Compound & Symmetry & System & experiment & Theory & Remark & Result \\
\hline
Fe15GaAl4 & P4/mmm & - & - & r2SCAN & - & net moment 1.80 μB per atom \\
emplectite BiCuS2 & - & - & density 6.38 g/cm³ (emplectite, 298 K, specific gravity) & r2SCAN+rVV10 & - & shear modulus 26.6 GPa; Young's modulus 69.6 GPa; Poisson ratio 0.31; density 6.48 g/cm³; hydrostatic bulk modulus 60.8 GPa; universal anisotropy index 0.20 \\
Cu2GeSSe2 & Cmc21 & (100) surface, 5.8 Å film & - & PET-OMat-S (machine-learned potential) & - & surface energy 0.18 J/m² \\
C2H8AgN2O4Re & P-1 & - & - & r2SCAN+rVV10 & - & energy above hull 121 meV/atom; cohesive energy 4.33 eV/atom; density 3.84 g/cm³; formation energy with spin-orbit coupling -0.647 eV/atom \\
RbEuCl3 & Pnma & - & - & r2SCAN+rVV10 & - & volume 32.1 Å³ per atom \\
Pb4Cd2Se5Te & P-3m1 & (0001) biaxial strain, ε = +0.75% & - & HSE06 & - & lowest optical phonon at the zone centre (negative if imaginary) 22.27 cm⁻¹ \\
Nd3Ni2Sb3O14 & C2 & temperature: 300 & - & r2SCAN+U & without scattering by spins & lattice thermal conductivity in its best direction at 300 K by the Boltzmann equation in r2SCAN+U 5.54 W/(m K); mean lattice thermal conductivity with one isotope of each element at 300 K by the Boltzmann equation in r2SCAN+U 5.03 W/(m K); lattice thermal conductivity along a at 300 K by the Boltzmann equation in r2SCAN+U 4.68 W/(m K); lattice thermal conductivity along b at 300 K by the Boltzmann equation in r2SCAN+U 4.99 W/(m K); lattice thermal conductivity along c at 300 K by the Boltzmann equation in r2SCAN+U 5.50 W/(m K) \\
La8PdAg2 & C2/m & - & - & r2SCAN & - & plasma frequency 2.32 eV; rms Fermi velocity 2.83 ×10⁵ m/s; resistivity times mean free path 27.6 ×10⁻¹⁶ Ω m²; lowest plasma frequency 2.09 eV; highest plasma frequency 2.61 eV; resistivity times mean free path along best axis 23.3 ×10⁻¹⁶ Ω m² \\
Li7US6 & R3 & - & - & r2SCAN & - & energy above hull 19 meV/atom; cohesive energy 3.99 eV/atom; density 3.06 g/cm³; formation energy with spin-orbit coupling -1.548 eV/atom \\
Ba2ZnGe3 & P6_3/mmc & - & - & r2SCAN & - & states at the Fermi level 0.15 per eV per atom \\
BaCdP2O7 & P-1 & - & - & HSE06 & - & electronic permittivity 2.82; refractive index 1.68; birefringence 0.020; reflectance below the gap 0.064; electronic polarisability 13.5 Å³ per formula unit \\
TaMoIr2 & I-4m2 & on the lattice of TaFeIr2 & - & r2SCAN & - & lowest optical phonon at the zone centre (negative if imaginary) 123.4 cm⁻¹ \\